Simulation summary

At the r2SCAN+rVV10 level, HgH4TeO6 (Pna21) shows an effective mass of holes in the b direction of 2.9 m_0, a hole mass parallel to the c-axis of 6.7 m_0 and an effective mass of holes in the a direction of 17 m_0.
At the r2SCAN level, NdBiO2Cl2 (P4mm) shows a cell volume per atom of 18.6 Å3/atom.
At the r2SCAN+U level, YBiCr2O8 (F222) shows a magnetization of 0.14 T.
At the r2SCAN level, LiScNiPb (F-43m) shows an energy above the convex hull of 20 meV/atom, a cohesion energy of 3.72 eV/atom, a crystal density of 8.12 g/cc and an E_form (SOC) of -0.447 eV/atom.
At the r2SCAN level, an amorphous SiO2/HfO2 stack with an oxide layer whose cations are 75% dysprosium and 25% yttrium (remark: a learned potential made the glass) shows a threshold voltage shift of -0.321 V, an additional thickness of 2.53 Å and an energy per cation with respect to the bulk crystalline oxide of -0.044 eV.
According to r2SCAN+D3(BJ), a 2D slab of SnZnS2 (Cm) (N = 2 layers) has a cleavage energy Ecl of 0.44 J m-2.
At the r2SCAN shifted to the HSE06 gap level, LaAl3O6 (C2/c) shows an energy at which direct absorption first reaches 1 per micrometre of 6.04 eV, a computed excess of the optical onset over the energy gap of 0.34 eV, an energy at which direct absorption first reaches 10 per micrometre of 6.76 eV, an optical absorption coefficient for vertical transitions at a wavelength of 589 nm of 0.00 per μm and a maximum theoretical PV efficiency for a 0.5-micrometer-thick absorber (direct absorption only) of 0.0 %.
According to r2SCAN with the coupling to phonons, ScNb2CN2 (P-3m1) (spin-orbit: if heavy) has a Sommerfeld constant from r2SCAN with any spin-orbit coupling correction included of 6.60 mJ/(mol K²).
At the r2SCAN+U+rVV10 level, zinc-blende CoO shows a maximum on-site magnetic moment of 2.43 Bohr magnetons, a magnetization of 0.00 T and a magnetic energy difference ΔE = E_other − EFM (lowest-energy other order) of -95 meV per magnetic atom. As measured, CoO (rock salt, Fm-3m) has an ordered moment of 3.8 μB (for Co).
At the r2SCAN level, ordered Zn0.5Cd0.5O (P4/mmm) (uniaxial strain ε = +1.2% along [001]) shows a density of states within about 0.2 eV of the Fermi energy of 0.041 states/eV per atom, an elastic strain energy of 0.716 meV/atom and a uniaxial stress σ (positive in tension) of 1.637 GPa.
At the v2-sregTM level, Ag2B2STe2Se (C2) shows a computed energy gap of 0.99 eV.
At the r2SCAN+rVV10 level, CsMnBr3 (P63/mmc) (remark: not the ground state) shows an E_form of -1.82 eV/atom.